Within r²SCAN, cubic Zr3WN6 [Ia-3] is found to have a unit cell volume of 998.4 Å³, a number of formula units Z of 8 and a volume per atom of 12.48 Å³.
Au2CuSbS4 [I-42m] was studied in r2SCAN+SOC, where its unit cell volume equals 352.0 Å³ and its number of atoms in the cell equals 16.